DFT results

According to r2SCAN+U+rVV10, the thallium strontium manganese chloride Tl3SrMn2Cl9 [P-3m1] has a Tl 6s orbital occupancy per atom of 2.0, a centroid of the occupied Tl 6s PDOS (E_VBM = 0) of -3.35 eV, a Tl 6p orbital occupancy per atom of 0.7, a Mn 3d orbital occupancy per atom of 5.2, a centroid of the occupied Mn 3d PDOS (E_VBM = 0) of -2.43 eV and a Cl 3p orbital occupancy per atom of 5.6.

According to DFT (r2SCAN), intermetallic Sr3Rh2Zn2 [Pbcm] has a Rh 4d orbital occupancy per atom of 9.0, a centroid of the occupied Rh 4d PDOS (E_F = 0) of -1.75 eV, a Zn 3d orbital occupancy per atom of 10 and a centroid of the occupied Zn 3d PDOS (E_F = 0) of -7.13 eV.

According to DFT (r2SCAN), the gold zinc antimonide Au8Zn2Sb [C2/m] has an Au 5d orbital occupancy per atom of 9.8, a centroid of the occupied Au 5d PDOS (E_F = 0) of -4.61 eV, a Zn 3d orbital occupancy per atom of 10, a centroid of the occupied Zn 3d PDOS (E_F = 0) of -7.74 eV, a Sb 5s orbital occupancy per atom of 1.9 and a centroid of the occupied Sb 5s PDOS (E_F = 0) of -9.36 eV.

At the DFT (r2SCAN) level, lutetium tungstate (Lu2W3O12) [C2/c] shows a Lu 5d orbital occupancy per atom of 1.1, a centroid of the occupied Lu 5d PDOS (E_VBM = 0) of -3.12 eV, a Lu 4f orbital occupancy per atom of 14, a centroid of the occupied Lu 4f PDOS (E_VBM = 0) of -1.66 eV, a W 5d orbital occupancy per atom of 3.1 and a centroid of the occupied W 5d PDOS (E_VBM = 0) of -3.92 eV.

At the DFT (r2SCAN) level, Ba2AgCuSe2F2 [P-4m2] shows a Se 4p orbital occupancy per atom of 5.1, a centroid of the occupied Se 4p PDOS (E_VBM = 0) of -2.77 eV, a F 2p orbital occupancy per atom of 5.7 and a centroid of the occupied F 2p PDOS (E_VBM = 0) of -5.35 eV.

According to DFT (r2SCAN), GdYCu2O2S2 [P4mm] has a Cu 3d orbital occupancy per atom of 9.8, a centroid of the occupied Cu 3d PDOS (E_VBM = 0) of -2.11 eV, an O 2p orbital occupancy per atom of 4.8, a centroid of the occupied O 2p PDOS (E_VBM = 0) of -3.79 eV, a S 3p orbital occupancy per atom of 4.9 and a centroid of the occupied S 3p PDOS (E_VBM = 0) of -3.91 eV.

According to DFT (r2SCAN), intermetallic HfRh4Zn2Sn [P4/mmm] has a Hf 5d orbital occupancy per atom of 2.9, a centroid of the occupied Hf 5d PDOS (E_F = 0) of -3.48 eV, a Rh 4d orbital occupancy per atom of 8.6, a centroid of the occupied Rh 4d PDOS (E_F = 0) of -2.94 eV, a Zn 3d orbital occupancy per atom of 10 and a centroid of the occupied Zn 3d PDOS (E_F = 0) of -7.55 eV.

According to r2SCAN+U, InUCl6 [R-3] has a Cl 3p orbital occupancy per atom of 5.2 and a centroid of the occupied Cl 3p PDOS (E_VBM = 0) of -2.36 eV.

At the DFT (r2SCAN) level, intermetallic Ba2IrPdAl4 [Amm2] shows an Al 3p orbital occupancy per atom of 2.4 and a centroid of the occupied Al 3p PDOS (E_F = 0) of -2.78 eV.

According to DFT (r2SCAN), the chromium iron germanide CrFe6Ge [Pm-3] has a Ge 4p orbital occupancy per atom of 3.3 and a centroid of the occupied Ge 4p PDOS (E_F = 0) of -4.61 eV.

At the DFT (r2SCAN) level, ordered Sc2Se2.5S0.5 [C2/m] shows a Sc 3d orbital occupancy per atom of 1.6, a Se 4p orbital occupancy per atom of 4.7, a centroid of the occupied Se 4p PDOS (E_F = 0) of -2.30 eV, a S 3p orbital occupancy per atom of 4.9 and a centroid of the occupied S 3p PDOS (E_F = 0) of -4.09 eV.

At the r2SCAN+rVV10 level, Sb2S [P-3m1] shows a Sb 5s orbital occupancy per atom of 1.8, a centroid of the occupied Sb 5s PDOS (E_F = 0) of -9.17 eV, a Sb 5p orbital occupancy per atom of 2.9, a centroid of the occupied Sb 5p PDOS (E_F = 0) of -3.76 eV, a S 3p orbital occupancy per atom of 4.6 and a centroid of the occupied S 3p PDOS (E_F = 0) of -3.88 eV.